Computed values

When Mn2CuAu3 (Cmmm) is calculated with DFT-PBEsol, the E_f is 0.01 eV atom⁻¹.